First-principles data

Task: estimate the r2SCAN meta-GGA result for LaRh2Ga9 (space group P6/mmm).
Answer: electric field gradient (EFG) Vzz at lanthanum nuclei -1.81 ×10²¹ V/m², EFG asymmetry (La) 0.00, size of the La NMR quadrupolar coupling CQ 9.02 MHz, highest La NQR frequency 1.93 MHz, electric field gradient (EFG) Vzz at rhodium nuclei -1.05 ×10²¹ V/m² and EFG asymmetry (Rh) 0.00